Calculated properties

* AlBaSi$_4$O$_3$N$_5$ [Cmc2$_1$]: DFT-r2SCAN static dielectric constant 13.2
* americium arsenate [I4$_1$/a]: DFT-r2SCAN energy above hull 0.0 meV/atom, cohesive energy 5.08 eV/atom, density 8.40 g/cm³, formation energy with spin-orbit coupling -2.344 eV/atom
* Al$_3$PdIr$_2$Y$_3$ [P$\bar{6}$2m]: DFT-r2SCAN plasma frequency 3.94 eV, rms Fermi velocity 4.74 ×10⁵ m/s, resistivity times mean free path 16.1 ×10⁻¹⁶ Ω m², lowest plasma frequency 2.77 eV, highest plasma frequency 5.59 eV, resistivity times mean free path along best axis 7.89 ×10⁻¹⁶ Ω m²
* Pd$_2$As$_2$O$_7$ [C2/c]: DFT-r2SCAN bulk over shear modulus 2.10, longitudinal sound speed 4.10 km/s, transverse sound speed 2.21 km/s, mean sound speed 2.47 km/s, Debye temperature 309 K, minimum lattice thermal conductivity 0.84 W/(m K)
* ordered Cs$_{0.5}$Rb$_{0.5}$AlS$_2$ [C2], [010] axis strained uniaxially by -1%: MACE-MPA-0 (machine-learned potential) energy relative to the unstrained cell 0.148 meV/atom, uniaxial stress, positive in tension -0.156 GPa
* Sn$_2$Co$_3$Pd$_4$ [C2/m]: HISS calculated band gap 0.00 eV
* TaV5S2 [Immm]: DFT-r2SCAN field gradient Vzz (Ta) 15.8 ×10²¹ V/m², field gradient's asymmetry (Ta) 0.69, quadrupole coupling size (Ta) 1208 MHz, highest NQR line (Ta) 246 MHz, field gradient Vzz (S) 1.51 ×10²¹ V/m², field gradient's asymmetry (S) 0.73
* Cd$_2$CuRb$_3$Cl$_9$ [P$\bar{3}$m1]: r2SCAN+rVV10 magnetisation 0.030 T, spin polarisation at Fermi level -100 %
* TmRbS$_2$ [R$\bar{3}$m], T/K = 600: r2SCAN+rVV10 lattice thermal conductivity (a) 2.6 W/(m K), lattice thermal conductivity (b) 2.6 W/(m K), lattice thermal conductivity (c) 1.5 W/(m K)
* Pt$_4$B$_3$ [C2/c]: DFT-r2SCAN states at the Fermi level 0.25 per eV per atom
* GaScZnO$_4$ [R3m], conduction electrons: r2SCAN + spin-orbit coupling Seebeck coefficient at 600 K (doping 1e+18 per cm³) -455 μV/K, Seebeck coefficient at 600 K (doping 1e+19 per cm³) -261 μV/K, Seebeck coefficient at 600 K (doping 1e+20 per cm³) -99 μV/K
* Tl$_2$Fe(SO$_4$)$_2$·6H$_2$O [P2$_1$/c]: r2SCAN+U energy above hull 0.0 meV/atom, density 3.72 g/cm³, formation energy with spin-orbit coupling -1.283 eV/atom
* Be$_2$CuNi$_3$ [P4/mmm]: DFT-r2SCAN interband ε2 (0.5 eV) 43, interband ε2 (0.75 eV) 46, interband ε2 (1 eV) 36, interband ε2 (1.25 eV) 33, interband ε2 (1.5 eV) 32, interband ε2 (2 eV) 19
* amorphous Y$_2$O$_3$–HfO$_2$ (51.5 mol% Y$_2$O$_3$, 48.5 mol% HfO$_2$): r2SCAN with HSE06's shift (remark: a learned potential made the glass) calculated Tauc gap 5.308 eV, refractive index at 633 nm 2.022
* antiperovskite Mn3InN [Pm-3m]: DFT-r2SCAN nearest neighbours (Mn–N) 2.05 Å, nearest neighbours (Mn–In) 2.90 Å
* Sc3Zr2Zn [P4/mmm]: DFT-r2SCAN states at the Fermi level per eV per atom of its element (Sc 3d) 0.66, states at the Fermi level per eV per atom of its element (Zr 4d) 0.89, states at the Fermi level per eV per atom of its element (Zn 3d) 0.010